| Crystal | Space group | Method | Average distance from Ba to its 2 nearest neighbors [angstrom] |
|---|---|---|---|
| Ba2ZnAsSb | P21/m, monoclinic | HSE06 | 3.201 |